Computed values

Calculations on NiS2 (P-3m1) with r²SCAN+rVV10, quasi-harmonic to first order yield an orientationally averaged coefficient of linear thermal expansion α at 300 K from r2SCAN with van der Waals interactions of 8.7 ppm/K, a linear thermal expansivity α averaged from 300 K to 1000 K using the r2SCAN meta-GGA of 8.6 ppm/K, an average Grüneisen parameter at 300 K (r2SCAN) of 0.37 and a (∂P/∂T)_V at 300 K (r2SCAN) of 0.86 MPa/K.